## IGZO (R3m, no. 160), (0001)-plane biaxial strain: -1%
r2SCAN results
(0001) out-of-plane strain: 0.953 %

## Hf3S3Se2Te (P3m1, no. 156), (0001)-plane biaxial strain: +0.75%
r2SCAN+D3(BJ) results
(0001) out-of-plane strain: -0.351 %

## LaCu2InO4 (P-3m1, no. 164), (0001)-plane biaxial strain: +3%
HSE06 results
(0001) out-of-plane strain: -2.059 %

## Mn5Si3 (P63/mcm, no. 193), (0001)-plane biaxial strain: -0.5%
r2SCAN results
(0001) out-of-plane strain: 0.307 %

## ZrTi2MoN4 (R3m, no. 160), (0001)-plane biaxial strain: -0.5%
r2SCAN results
(0001) out-of-plane strain: 0.473 %

## NaGaO2 (R-3m), +1% biaxial strain in the (0001) plane
r2SCAN results
(0001) out-of-plane strain: -0.464 %